First-principles data

[the study of doping limits (r2SCAN+rVV10, against HSE06's band edges)] Cu2InGaTe4 [I-4]: n-type doping limit below the conduction-band bottom = 0.593 eV, p-type doping limit above the valence-band top = -0.34 eV
[the study of doping limits (r2SCAN+rVV10, against HSE06's band edges)] Bi6WO12 [R-3]: n-type doping limit below the conduction-band bottom = 1.10 eV, p-type doping limit above the valence-band top = 0.91 eV